Simulation summary

[r2SCAN] Al2CrTi3 (Cmmm): inverse absorption coefficient α⁻¹ at 30.4 nm from time-dependent density functional theory = 12.4 nm, inverse absorption coefficient α⁻¹ at 58.4 nm from time-dependent density functional theory = 29.9 nm, reflectivity at 30.4 nm (TDDFT) = 0.96 %, reflectivity at 58.4 nm (TDDFT) = 5.6 %